r²SCAN+U gives BaMnP2O7 [P-1] a magnetic moment of 0.00 μB/formula unit.
PBE gives SrInAl [Pnma] a magnetic moment of 0.00 μB/formula unit.
r2SCAN gives CaPtGe [Pnma] a magnetic moment of 0.00 μB/formula unit.
r2SCAN gives BaLa5Ir3 [C2/m] (remark: the magnetic order is undecided) a magnetic moment of 0.29 μB/formula unit.
r²SCAN+rVV10 predicts that tin(IV) iodide [P2/c] has a magnetic moment of 0.00 μB/formula unit.
r2SCAN predicts that CoWN2 [P63mc] (remark: not the ground state) has a magnetic moment of 2.70 μB/formula unit.
HSEsol predicts that sodium zinc antimonide [P63/mmc] has a magnetic moment of 0.00 μB/formula unit.
r2SCAN gives Ti7N [R-3] (remark: the magnetic order is undecided) a magnetic moment of 0.29 μB/formula unit.
r2SCAN predicts that Tm2Ir2H3 [Im-3m] (remark: 4f moments left out) has a magnetic moment of 0.00 μB/formula unit.
r2SCAN predicts that Tm3Lu3AuBi2 [P-62m] (remark: 4f moments left out) has a magnetic moment of 4.23 μB/formula unit.
r2SCAN gives BaGeAs2O6 [Pa-3] a magnetic moment of 0.00 μB/formula unit.
r2SCAN gives skutterudite UPt4Ge12 a magnetic moment of 2.12 μB/formula unit.
HSE06 gives MnFe3Ni12 [P4/mmm] (remark: another spin order may be lower) a magnetic moment of 23.56 μB/formula unit.
r2SCAN gives Sn4Os3O14 [Pnnm] a magnetic moment of 0.00 μB/formula unit.
r2SCAN gives CoRu3Sn [Cm] (remark: the magnetic order is undecided) a magnetic moment of 0.00 μB/formula unit.
PBEsol gives Ni12ZnGe3 [Im-3m] (remark: another spin order may be lower) a magnetic moment of 1.63 μB/formula unit.
r2SCAN predicts that Ni2GaAl [P-6m2] has a magnetic moment of 0.00 μB/formula unit.
r2SCAN predicts that SrPtIn4 [Cmcm] has a magnetic moment of 0.00 μB/formula unit.
r²SCAN+rVV10 predicts that Cs2Mg4In2P3 [I4/mmm] has a magnetic moment of 0.00 μB/formula unit.
r²SCAN+rVV10 predicts that α-aluminium fluoride [R-3c] has a magnetic moment of 0.00 μB/formula unit.
r²SCAN+U gives ZnGaCrO4 [Imma] a magnetic moment of 0.00 μB/formula unit.
r²SCAN+rVV10 predicts that Ga2RuO5(O2) [P1] has a magnetic moment of 0.00 μB/formula unit.
r²SCAN+SOC predicts that triiron silicide [Fm-3m] has a magnetic moment of 6.02 μB/formula unit.
r2SCAN gives γ′-Fe4C a magnetic moment of 10.64 μB/formula unit.
r²SCAN+rVV10 predicts that Rb2CoCrS4 [C2/m] has a magnetic moment of 0.00 μB/formula unit.
r2SCAN predicts that Li2BaY4Te6 [R3m] has a magnetic moment of 0.00 μB/formula unit.
r2SCAN gives Ba2HfGeO6 [Fm-3m] a magnetic moment of 0.00 μB/formula unit.
PBE predicts that Er2HfO4Br2 [Ccce] (remark: 4f moments left out) has a magnetic moment of 0.00 μB/formula unit.
PBE predicts that Zr3In [I4/mmm] has a magnetic moment of 0.00 μB/formula unit.
r2SCAN gives Gd3BiMnTi3O14 [R-3m] (remark: the magnetic order is undecided) a magnetic moment of 24.00 μB/formula unit.
r²SCAN+SOC predicts that Ti2CrRu [Fm-3m] (remark: another spin order may be lower) has a magnetic moment of 1.76 μB/formula unit.
r2SCAN predicts that Ca4Ga5As [Cm] has a magnetic moment of 0.33 μB/formula unit.